[DFT-r2SCAN] Co6Ni2B (space group P4/mmm): unit cell volume = 95.94 Å³, number of formula units Z = 1, volume per atom = 10.66 Å³
[PET-MAD-S 1.6 (machine-learned potential)] Y3Au2Ga (space group P4/mmm): unit cell volume (Z = 1) = 138.4 Å³
[DFT-r2SCAN] BaNiCuAs2 (space group I-4m2): unit cell volume = 204.4 Å³, number of formula units Z = 2
[optB86b-vdW] LaY2O3(OH)Se (space group R-3m): unit cell volume (hexagonal axes, 54 atoms) = 846.2 Å³
[rev-vdW-DF2] OsHBr2Cl4 (space group C2/m): unit cell volume = 387.2 Å³, number of formula units Z = 2
[DFT-r2SCAN] K3Mg2Cl7 (space group I4/mmm): unit cell volume (Z = 2) = 624.5 Å³
[MACE-MPA-0 (machine-learned potential)] SnSi3S4Se4 (space group P1): unit cell volume = 322.4 Å³, number of formula units Z = 1
[DFT-PBEsol] CsCNTe (space group Pnma): unit cell volume (Z = 4) = 479.7 Å³